Crystal; Space group; Method; Conventional cell volume (9 atoms) [Å³]
lead magnesium chloride PbMg2Cl6; P-31m; BEEF-vdW; 236.9